Computed values

When hexagonal CdSrP in P-6m2 is calculated with PBE, the conventional cell volume (Z = 1) is 78.05 Å³ and the volume per atom is 26.02 Å³.

We ran r2SCAN+rVV10 on trigonal RhAgRb2Br6 in P-3m1 and found that its conventional cell volume (Z = 1) is 305.9 Å³ and its volume per atom is 30.59 Å³.

When orthorhombic ZrO2 (zirconium oxide) in Pnma is calculated with MACE-MPA-0 (machine-learned potential), the conventional cell volume is 183.7 Å³, the number of formula units Z is 4 and the volume per atom is 15.31 Å³.

We ran PBE on orthorhombic Sn5Co6Tm3 in Immm and found that its conventional cell volume (Z = 2) is 507.9 Å³.

When In2Al5AsP6 in Cm is calculated with PBEsol, the conventional cell volume is 617.7 Å³ and the number of formula units Z is 2.

When triclinic Sn7Ni3Na6O20 in P-1 is calculated with r2SCAN+U, the conventional cell volume (36 atoms) is 463.0 Å³ and the volume per atom is 12.86 Å³.

When hexagonal AgMo3S3 in P63/m is calculated with GFN1-xTB (tight binding), the conventional cell volume is 254.6 Å³ and the number of atoms in the cell is 14.

We ran LDA on tetragonal MgRb2Cl4 in I4/mmm and found that its conventional cell volume is 380.2 Å³ and its number of formula units Z is 2.

When hexagonal Ru21Ba in P-62m is calculated with r²SCAN, the conventional cell volume (Z = 1) is 350.0 Å³ and the volume per atom is 15.91 Å³.

We ran PBEsol on Cd4SnS5 in Imm2 and found that its conventional cell volume (Z = 2) is 522.7 Å³.

We ran r²SCAN on cubic TiRaO3 in Pm-3m and found that its conventional cell volume is 66.45 Å³, its number of formula units Z is 1 and its volume per atom is 13.29 Å³.

We ran HSEsol on NaCl-type caesium hydride and found that its conventional cell volume is 246.5 Å³, its number of atoms in the cell is 8 and its volume per atom is 30.81 Å³.

We ran r²SCAN on tetragonal GaGe6Sb in I-42m and found that its conventional cell volume (Z = 2) is 390.9 Å³.

We ran PBEsol on trigonal Ag3Pt6Ru in P3m1 and found that its conventional cell volume (10 atoms) is 152.6 Å³.

When monoclinic Zr3O3N2 in C2 is calculated with r²SCAN, the conventional cell volume (32 atoms) is 461.8 Å³.

When monoclinic FeNa4O2Cl3 in P2/m is calculated with r2SCAN+U, the conventional cell volume is 427.4 Å³ and the number of atoms in the cell is 20.

We ran PBEsol on rhombohedral FeTi3Te6 in R-3 and found that its conventional cell volume (hexagonal axes, 30 atoms) is 662.0 Å³ and its volume per atom is 22.07 Å³.

We ran r2SCAN+rVV10 on Rb2TlTaSe4 in I-42m and found that its conventional cell volume (16 atoms) is 530.7 Å³.

We ran r2SCAN+rVV10 on elemental bismuth-II and found that its conventional cell volume is 132.8 Å³ and its number of atoms in the cell is 4.

We ran LDA on cubic Al4YSr in F-43m and found that its conventional cell volume (Z = 4) is 495.4 Å³.

When tetragonal AlFeMnMo in P4mm is calculated with LAK, the conventional cell volume is 51.65 Å³ and the number of atoms in the cell is 4.

We ran PBEsol on monoclinic Y2ZnF8 in C2/m and found that its conventional cell volume (22 atoms) is 287.2 Å³.

When tetragonal ordered Sn0.125Ge0.875 in I-42m is calculated with PBEsol, the conventional cell volume is 312.1 Å³ and the number of atoms in the cell is 16.

We ran PET-OMAD-S (machine-learned potential) on cubic GaZr3 in Pm-3n and found that its conventional cell volume (8 atoms) is 160.2 Å³.